Calculated properties

[r²SCAN+rVV10] Cs5Nb2S4Cl9 (Immm): highest phonon frequency ω_max = 601 cm⁻¹, average phonon wavenumber = 164 cm⁻¹, Debye temperature from the mean lattice vibrational frequency = 315 K, maximum phonon gap width Δω_max = 231 cm⁻¹, E_ZPE = 30.6 meV atom⁻¹, constant-volume specific heat capacity at 298 K = 0.358 J/g·K
[r²SCAN] SrMgSn (Pnma) (remark: may be too low, without LO-TO splitting): highest phonon frequency ω_max = 239 cm⁻¹